Calculated properties

* PbCrPa₂O₈ (Cmmm, orthorhombic): r²SCAN shifted to the HSE06 gap refractive index at long wavelengths 3.04, electronic permittivity 9.22, birefringence at long wavelengths 0.861, birefringence at 589 nm 1.842, onset of direct absorption at 1 per μm 0.79 eV, calculated onset above band gap 0.07 eV
* Rb₂Zn₃PtF₁₂ (R3̄m, rhombohedral): r²SCAN shifted to the HSE06 gap refractive index at long wavelengths 1.52, electronic permittivity 2.30, refractive index at 589 nm 1.53, birefringence at long wavelengths 0.002, birefringence at 589 nm 0.001, Abbe number 44
* CoHPO4·H2O (R-3): r²SCAN+U shifted to the HSE06 gap refractive index at long wavelengths 1.62, electronic permittivity 2.62, refractive index at 589 nm 1.63, birefringence at long wavelengths 0.003, birefringence at 589 nm 0.003, Abbe number 67
* RbGdF4 (P4/mmm): r²SCAN shifted to the HSE06 gap refractive index at long wavelengths 1.48, electronic permittivity 2.20, refractive index at 589 nm 1.49, birefringence at long wavelengths 0.007, birefringence at 589 nm 0.007, Abbe number 110
* HfAs2O7 (P21/c): r²SCAN shifted to the HSE06 gap refractive index at long wavelengths 1.69, electronic permittivity 2.86, refractive index at 589 nm 1.71, birefringence at long wavelengths 0.019, birefringence at 589 nm 0.020, Abbe number 50
* HfVIrAl (F4̄3m, cubic): r²SCAN shifted to the HSE06 gap refractive index at long wavelengths 3.93, electronic permittivity 15.5, refractive index at 589 nm 4.68, onset of direct absorption at 1 per μm 1.91 eV, calculated onset above band gap 0.45 eV, onset of direct absorption at 10 per μm 2.58 eV
* NaAu(CN3S2)2·3H2O (P-1): r²SCAN+rVV10 shifted to the HSE06 gap refractive index at long wavelengths 1.99, electronic permittivity 3.97, refractive index at 589 nm 2.09, birefringence at long wavelengths 0.338, birefringence at 589 nm 0.407, Abbe number 12
* Ca₅N₂S₂ (C2/m, monoclinic): r²SCAN shifted to the HSE06 gap refractive index at long wavelengths 2.23, electronic permittivity 4.95, refractive index at 589 nm 2.39, birefringence at long wavelengths 0.067, birefringence at 589 nm 0.081, onset of direct absorption at 1 per μm 2.70 eV